Compound & Symmetry & Theory & Result \\
\hline
NaMnFe2(PO4)3 & C2/c & r2SCAN+U & single-crystal elastic constant C46 5.7 GPa \\
In2 O5 Zn2 & P63/mmc, no. 194 & r2SCAN & single-crystal elastic constant C11 236 GPa; single-crystal elastic constant C12 162 GPa; single-crystal elastic constant C13 93.8 GPa; single-crystal elastic constant C33 227 GPa; single-crystal elastic constant C44 45.5 GPa \\
B2 O6 Rb1 U1 & R-3, no. 148 & r2SCAN+U & single-crystal elastic constant C15 -4.5 GPa \\
Ag3 Ca2 Sn2 & C2/m, no. 12 & r2SCAN & single-crystal elastic constant C11 81.8 GPa; single-crystal elastic constant C12 39.3 GPa; single-crystal elastic constant C13 39.2 GPa; single-crystal elastic constant C22 97.2 GPa; single-crystal elastic constant C23 39.5 GPa; single-crystal elastic constant C33 94.0 GPa \\
BiInS & Pnma & r2SCAN+rVV10 & single-crystal elastic constant C11 58.7 GPa; single-crystal elastic constant C12 21.4 GPa; single-crystal elastic constant C13 22.1 GPa; single-crystal elastic constant C22 78.9 GPa; single-crystal elastic constant C23 25.9 GPa; single-crystal elastic constant C33 30.8 GPa \\
Ga1 Mn5 & Cmmm, no. 65 & r2SCAN & single-crystal elastic constant C11 146 GPa; single-crystal elastic constant C12 68.7 GPa; single-crystal elastic constant C13 36.8 GPa; single-crystal elastic constant C22 108 GPa; single-crystal elastic constant C23 69.2 GPa; single-crystal elastic constant C33 146 GPa \\
Heusler Pd2MnIn & - & r2SCAN & single-crystal elastic constant C11 149 GPa; single-crystal elastic constant C12 132 GPa; single-crystal elastic constant C44 73.8 GPa \\
Cr2 Mo1 O6 V1 & R3, no. 146 & r2SCAN+U & single-crystal elastic constant C15 -13.3 GPa \\
Al2 Ni1 Rh1 & Pmma, no. 51 & r2SCAN & single-crystal elastic constant C11 346 GPa; single-crystal elastic constant C12 146 GPa; single-crystal elastic constant C13 87.5 GPa; single-crystal elastic constant C22 301 GPa; single-crystal elastic constant C23 145 GPa; single-crystal elastic constant C33 341 GPa \\
C6H10N4O4 & P-1, no. 2 & r2SCAN+rVV10 & single-crystal elastic constant C44 12.8 GPa; single-crystal elastic constant C55 11.4 GPa; single-crystal elastic constant C66 9.6 GPa; single-crystal elastic constant C14 0.6 GPa; single-crystal elastic constant C15 -1.1 GPa; single-crystal elastic constant C16 -0.9 GPa \\
Ba1 Cd1 O2 & Pnma, no. 62 & r2SCAN & single-crystal elastic constant C44 37.6 GPa; single-crystal elastic constant C55 33.9 GPa; single-crystal elastic constant C66 38.3 GPa \\
Ca3 P4 Pt2 & C2/m, no. 12 & r2SCAN & single-crystal elastic constant C11 138 GPa; single-crystal elastic constant C12 59.2 GPa; single-crystal elastic constant C13 65.5 GPa; single-crystal elastic constant C22 208 GPa; single-crystal elastic constant C23 67.6 GPa; single-crystal elastic constant C33 159 GPa \\
Cu1 Mn1 Pt3 & Cmcm, no. 63 & r2SCAN & single-crystal elastic constant C44 96.3 GPa; single-crystal elastic constant C55 131 GPa; single-crystal elastic constant C66 90.8 GPa \\
Ba4 Bi3 & I-43d, no. 220 & r2SCAN+rVV10 & single-crystal elastic constant C11 55.6 GPa; single-crystal elastic constant C12 14.5 GPa; single-crystal elastic constant C44 10.7 GPa \\
S5 Y6 & C2/m, no. 12 & r2SCAN & single-crystal elastic constant C46 17.5 GPa \\
Cs2 Mn1 Sn1 Te4 & Fddd, no. 70 & r2SCAN+rVV10 & single-crystal elastic constant C11 30.6 GPa; single-crystal elastic constant C12 10.4 GPa; single-crystal elastic constant C13 8.1 GPa; single-crystal elastic constant C22 16.1 GPa; single-crystal elastic constant C23 8.9 GPa; single-crystal elastic constant C33 25.5 GPa \\
Co1 Hf2 Si2 & C2/m, no. 12 & r2SCAN & single-crystal elastic constant C46 0.4 GPa \\
C1 S1 Sc4 & Imma, no. 74 & r2SCAN & single-crystal elastic constant C44 60.3 GPa; single-crystal elastic constant C55 59.0 GPa; single-crystal elastic constant C66 29.8 GPa \\
CdC2O2N2H6I2 & P-1 & r2SCAN+rVV10 & single-crystal elastic constant C44 11.4 GPa; single-crystal elastic constant C55 4.5 GPa; single-crystal elastic constant C66 8.7 GPa; single-crystal elastic constant C14 2.3 GPa; single-crystal elastic constant C15 -1.4 GPa; single-crystal elastic constant C16 -3.1 GPa \\
Au1 Ga3 Ge2 Mg3 & P-62m, no. 189 & r2SCAN & single-crystal elastic constant C11 122 GPa; single-crystal elastic constant C12 51.2 GPa; single-crystal elastic constant C13 43.0 GPa; single-crystal elastic constant C33 142 GPa; single-crystal elastic constant C44 19.7 GPa \\
Sc4Si2N & I4/mmm & r2SCAN & single-crystal elastic constant C11 229 GPa; single-crystal elastic constant C12 38.3 GPa; single-crystal elastic constant C13 59.3 GPa; single-crystal elastic constant C33 197 GPa; single-crystal elastic constant C44 45.8 GPa; single-crystal elastic constant C66 74.8 GPa \\
Au1 Ni3 Sn6 & R-3m, no. 166 & r2SCAN & single-crystal elastic constant C11 152 GPa; single-crystal elastic constant C12 73.0 GPa; single-crystal elastic constant C13 63.3 GPa; single-crystal elastic constant C33 164 GPa; single-crystal elastic constant C44 42.3 GPa; single-crystal elastic constant C14 8.8 GPa \\
Ga2AlN3 & Imm2 & r2SCAN & single-crystal elastic constant C44 171 GPa; single-crystal elastic constant C55 171 GPa; single-crystal elastic constant C66 68.9 GPa \\
Hf2 N6 Sc1 Zr3 & C2/m, no. 12 & r2SCAN & single-crystal elastic constant C46 35.9 GPa \\